First-principles data

Q: What does PET-OMat-S+D3(BJ) (machine-learned potential) give for InGaSSe (R3m) (-1% biaxial strain in the (0001) plane)?
A: The strain energy is 1.503 meV atom⁻¹ and the mean in-plane stress (negative in compression) is -1.007 GPa.

Task: estimate the DFT (r2SCAN) result for BaSbAs (P21/m) (+0.5% uniaxial strain along [001]).
Answer: strain energy 0.107 meV atom⁻¹ and σ (uniaxial, tension positive) 0.242 GPa

Q: What does DFT-PBEsol give for In4P2BiSb (Pmm2) (-1.5% uniaxial strain along [100], other dimensions held) (remark: doubtful: the k-mesh, or the interpolation on it, may be too coarse)?
A: The strain energy is 2.338 meV atom⁻¹ and the σ (uniaxial, tension positive) is -1.279 GPa.

Task: estimate the DFT (r2SCAN) result for IrN2 (P21/c) (-1.5% uniaxial strain along [100]).
Answer: strain energy 4.904 meV atom⁻¹ and σ (uniaxial, tension positive) -11.54 GPa

Task: estimate the PET-MAD-S 1.6 (machine-learned potential) result for Hf2Ge (I4/mcm) (+1% uniaxial strain along [110], other dimensions held).
Answer: strain energy 1.252 meV atom⁻¹ and σ (uniaxial, tension positive) 2.145 GPa

Task: estimate the PET-OMAD-S (machine-learned potential) result for Hf5Pd (Cmmm) (-0.5% uniaxial strain along [100]).
Answer: strain energy 0.160 meV atom⁻¹ and σ (uniaxial, tension positive) -0.495 GPa

Q: What does PET-OMat-S (machine-learned potential) give for ZrIrZnIn (F-43m) (+2% uniaxial strain along [110], other dimensions held)?
A: The strain energy is 4.549 meV atom⁻¹ and the σ (uniaxial, tension positive) is 3.952 GPa.

Q: What does PET-OMat-S (machine-learned potential) give for Ba2Mg4GaSn3 (P-4m2) (+0.5% uniaxial strain along [001])?
A: The strain energy is 0.097 meV atom⁻¹ and the σ (uniaxial, tension positive) is 0.224 GPa.